Computed values

In4AsP3 in P-43m, no. 215
functional: r²SCAN+rVV10
total magnetic moment: 0.00 μB/formula unit